Simulation summary

| Formula | Space group | Theory | V/N [A^3/atom] |
|---|---|---|---|
| IrZnCuO₄ | Imma, No. 74 | r²SCAN | 11.1 |